First-principles data

| formula | space group | theory | result |
|---|---|---|---|
| Zr4Ir2In5 | P2/m | DFT-r2SCAN | wavelength of the dip in reflectivity 400 nm; reflectivity at the dip wavelength 47 % |
| SrZn3Al2 | Cmmm | DFT-r2SCAN | net magnetic moment μ 0.0 μB/atom |